C2Si5 [R3m, #160] was studied in DFT (PBEsol), where its E_f equals 0.24 eV per atom.